DFT results

At the DFT (r2SCAN) level, Pd₂TiO₆ [C2/m] shows a G-modulus of 38 GPa and an E of 102 GPa.
According to r²SCAN with spin–orbit coupling, hole-type charge carriers in wurtz-kesterite Ag₂ZnSiS₄ has a largest ratio of power factor to scattering time at 300 K of 9.0 ×10¹⁰ W/(m K² s), a largest ratio of power factor to scattering time at 600 K of 21 ×10¹⁰ W/(m K² s) and a largest ratio of power factor to scattering time at 900 K of 27 ×10¹⁰ W/(m K² s).
At the DFT (r2SCAN) level, the dilute limit of As doping in TaRu₇ [P-6m2] (remark: it replaces Ru) shows a solution enthalpy at the solid solubility limit of 0.86 eV and a volume change of the host lattice of 1.2 Å³ per solute atom.
At the DFT (r2SCAN) level, HfTi₃C₂N₂ [P4mm] shows a near-Fermi-level density of states (DOS, window half-width ≈ 0.4 eV) of 0.274 states/eV per atom.
At the DFT-PBEsol level, Si₄GeSn₃ [R3m] (-1% biaxial strain in the (0001) plane) shows a frequency of the lowest Γ-point optical mode (negative values denote imaginary frequencies) of 31.59 cm-1.
According to r²SCAN+U, CoPtSbO₆ [P4₂nm] has an in-plane (ab) electron effective mass of 15 mₑ and an electron m* (∥ c) of 44 mₑ.
At the hybrid DFT (HSE06) level, TiZn₃ [P6₃/mmc] (remark: doubtful: it includes the strain energy of another functional's geometry) shows an enthalpy of formation of -0.16 eV per atom.
At the DFT (r2SCAN) level, Zr₃Ru₃SiP₂ [P-62m] shows a Ru quadrupolar coupling constant C_Q (absolute value) of 43.1 MHz, a highest NQR transition frequency for Ru of 12.5 MHz, a V_zz(Si) of -2.64 ×10²¹ V/m², an asymmetry parameter of the electric field gradient at Si of 0.00, a V_zz(P) of -2.09 ×10²¹ V/m² and an asymmetry parameter of the electric field gradient at P of 0.00.
According to r²SCAN+rVV10, the (01-15) C₁₈H₆Ca₃O₁₂ surface [R-3] (outermost layer O (out of CO₃), subsurface CO₂ (out of CO₃), H and HC₃O) has an out-of-plane displacement of outer oxygen atoms (positive away from the slab centre) of -0.43 angstrom.
According to DFT (r2SCAN), the (010) SrSiN₂ surface [P2₁/c] (outermost layer Sr, subsurface N) has an out-of-plane displacement of outer strontium atoms (positive away from the slab centre) of -0.19 angstrom.
At the DFT-PBEsol level, AgBiW₂O₈ [P-1] shows a hole eff. mass (directional harmonic avg.) of 1.781 mₑ, a G_VRH of 39.37 GPa, a polycrystalline Young's modulus (Hill) of 102.6 GPa, a ν (Hill average) of 0.303 and a longitudinal sound velocity v_l (polycrystalline) of 4.090 km s⁻¹.
At the hybrid DFT (HSE06) level, Eu2O2Te [I4/mmm] shows a calculated spin-resolved band gap (one channel) of 2.48 eV.
At the r²SCAN with spin–orbit coupling level, hole-type charge carriers in In₄Te₃ [Pnnm] (remark: The undoped crystal's own electrons and holes change the coefficient by 10 μV/K or more up to 10¹⁸ per cm³ at 600 K and up to 10¹⁹ at 900 K, and the second set's often at heavier doping and lower temperature too. Those values, of which some even have their sign reversed, hang on the gap, and on giving electrons and holes the same relaxation time. r2SCAN usually makes a gap too narrow. HSE06 gives these bands a gap of 0.44 eV) shows a thermoelectric power at 600 K and a carrier density of 1e+18 cm⁻³ of 187 μV/K, a thermoelectric power at 600 K and a carrier density of 1e+19 cm⁻³ of 237 μV/K, a thermoelectric power at 600 K and a carrier density of 1e+20 cm⁻³ of 113 μV/K and a thermoelectric power at 600 K and a carrier density of 1e+21 cm⁻³ of 43 μV/K.
At the PET-OMat-S (machine-learned potential) level, B11 TiAu [P4/nmm] (+2.25% shear strain between [110] and [001]) shows a frequency of the lowest Γ-point optical mode (negative values denote imaginary frequencies) of 93.78 cm-1.
At the DFT (r2SCAN) level, MoIr₂ [Cmcm] shows an enthalpy of formation of -0.36 eV per atom.
According to DFT (r2SCAN), TiCrAlC [P-3m1] has a cell volume per atom of 12.5 Å³ per atom.